Computed values

According to r²SCAN, Ni1 P2 U2 (space group #194) has a unit cell volume of 192.4 Å³ and a number of atoms in the cell of 10.

According to SevenNet-l3i5 (machine-learned potential), Ag1 Mo1 O3 (space group #221) has a unit cell volume (Z = 1) of 63.10 Å³.

According to BEEF-vdW, Al4 Sr1 Tb1 (space group #166) has a unit cell volume (hexagonal axes) of 781.6 Å³ and a number of atoms in the cell of 36.

At the HSE06+D3 level, K1 S2 Sb1 (space group #33) shows a unit cell volume (Z = 4) of 436.5 Å³.

According to rVV10, Co1 Ta2 (space group #140) has a unit cell volume (Z = 4) of 190.6 Å³ and a volume per atom of 15.88 Å³.

At the r²SCAN level, Al5InAs6 (space group P31m) shows a unit cell volume of 284.4 Å³, a number of formula units Z of 1 and a volume per atom of 23.70 Å³.

According to r²SCAN, Li2 N4 Zr3 (space group #166) has a unit cell volume (hexagonal axes, Z = 3) of 290.8 Å³.

At the DFT-LDA level, tetragonal silver indium selenide shows a unit cell volume of 432.2 Å³ and a number of formula units Z of 4.

According to GGA-PBEsol, C2 In2 Sc3 Zr1 (space group #164) has a unit cell volume (16 atoms) of 288.4 Å³.

According to GGA-PBE, Al1 Ga1 N1 P1 (space group #25) has a unit cell volume (4 atoms) of 62.03 Å³.

At the r²SCAN level, Be1 C1 Hf1 (space group #187) shows a unit cell volume (Z = 1) of 30.06 Å³.

According to rev-vdW-DF2, Au2Bi2O2SSe (space group P4mm) has a unit cell volume (8 atoms) of 147.6 Å³.

According to SevenNet-0 (machine-learned potential), Cu1 Na2 O6 Si2 (space group #14) has a unit cell volume of 296.2 Å³ and a number of formula units Z of 2.

At the r²SCAN level, YbHf2Ta3Ge3 (space group I4/mmm) shows a unit cell volume of 686.2 Å³ and a number of formula units Z of 4.

At the r²SCAN level, Ba1 Br2 O3 (space group #160) shows a unit cell volume (hexagonal axes, Z = 3) of 410.0 Å³ and a volume per atom of 22.78 Å³.

According to revPBE, Pd2Si (space group P-62m) has a unit cell volume (9 atoms) of 131.8 Å³.

At the GGA-PBEsol level, zinc selenide (space group #225) shows a unit cell volume (8 atoms) of 146.0 Å³.

At the r²SCAN level, As1 Be2 Ca1 P1 (space group #107) shows a unit cell volume of 165.7 Å³ and a number of formula units Z of 2.

According to r²SCAN, Al3 Ba3 Ga2 Hg1 (space group #189) has a unit cell volume of 275.5 Å³ and a number of atoms in the cell of 9.

According to r2SCAN+rVV10, Cd1 Cs1 (space group #2) has a unit cell volume (8 atoms) of 370.6 Å³.

According to rev-vdW-DF2, Pt1 Se6 Sn2 (space group #162) has a unit cell volume of 229.7 Å³ and a number of formula units Z of 1.

At the r2SCAN+D3(BJ) level, Ga1 In1 S6 Sc2 (space group #6) shows a unit cell volume of 235.6 Å³ and a number of formula units Z of 1.

According to HSE, Ag1 Bi1 Ni3 Pd3 (space group #38) (remark: doubtful) has a unit cell volume of 247.5 Å³, a number of atoms in the cell of 16 and a volume per atom of 15.47 Å³.

At the r²SCAN level, Lu4 O12 Ti3 (space group #1) shows a unit cell volume (19 atoms) of 224.4 Å³.